DFT results

Crystal, Space group, Method, Superconducting temperature by isotropic Eliashberg theory in r2SCAN [K]
LaPt8As2, C2/m, isotropic Eliashberg theory in r2SCAN, 0.1
Ti2Pt15Sn3, R-3m, isotropic Eliashberg theory in r2SCAN, 0.0
La2Zn5Ga3, Ibam, isotropic Eliashberg theory in r2SCAN, 0.0